DFT results

Crystal, Symmetry, Case, Method, Heat of solution of F on N's site [eV], Heat of solution of F on N's site at saturation [eV], Change of volume by one atom of F on N's site [Å³]
GaZr2N, "P63/mmc, no. 194", dilute F impurity, r2SCAN, -2.06, 2.85, 2.6